First-principles data

* TlPd2Se3 (No. 164): DFT-r2SCAN average volume per atom 23.6 Å3/atom
* Mg2PtGa2 (No. 12): DFT-r2SCAN stiffness matrix element C44 31.8 GPa, stiffness matrix element C55 33.4 GPa, stiffness matrix element C66 27.2 GPa, stiffness matrix element C15 -4.3 GPa, stiffness matrix element C25 10.9 GPa, stiffness matrix element C35 6.1 GPa
* Li2In2SiSe6 (No. 9), indium-on-lithium antisite, site 4a: 0.21 0.3 0.67: r²SCAN+rVV10 with HSE06 band edges (remark: further charges may be stable) number of unpaired electrons per defect of charge +2 0.00, number of unpaired electrons per defect of charge +1 1, number of unpaired electrons per defect of charge 0 0.00
* Nb14O17 (No. 65): DFT-r2SCAN average volume per atom 13.0 Å3/atom